Simulation summary

At the DFT (PBEsol) level, the Ti-Ru-Co-Al compound TiRuCoAl (Pmmm, #47) shows a transverse speed of sound in a polycrystal of 3.966 km/s and an elastic Debye temperature of 561.3 K.
According to rev-vdW-DF2, Bi2CuLiO2S2 (P-4m2, #115) has an electron effective mass of 0.34 electron masses.
According to r2SCAN+rVV10 with HSE06 band edges, substitutional fluorine on the tellurium site (FTe) in Zn3BeTe4 (zinc beryllium telluride) (I-42m, #121) has an emission width at 300 K (hole capture at charge 0) of 0.53 eV.
According to r2SCAN meta-GGA, the Sr-Cu-Al compound SrCu2Al3 (Cmcm, #63) has a bulk modulus of 77 GPa.
At the r2SCAN meta-GGA level, Pd7Cu3 (C2/m) shows an interband ε2 (0.5 eV) of 96, an interband ε2 (0.75 eV) of 58, an interband ε2 (1 eV) of 40, an interband ε2 (1.25 eV) of 31, an interband ε2 (1.5 eV) of 25 and an interband ε2 (2 eV) of 17.
At the r2SCAN meta-GGA level, CaAg2 (Imma) shows an electrons per atom (filled shells, Ag 4d) of 9.9 and a band centre from the Fermi level (filled shells, Ag 4d) of -4.99 eV.
At the r2SCAN meta-GGA level, BaMgGe2 (barium magnesium germanide) (Pnma, #62) shows a bulk modulus of 45 GPa.
According to MACE-MPA-0 (machine-learned potential), S2Se2TeZn5 (R3m, #160) (+1.5% (10-10) biaxial strain) has an energy relative to the unstrained cell of 3.286 meV/atom and a mean in-plane stress, positive in tension of 1.481 GPa.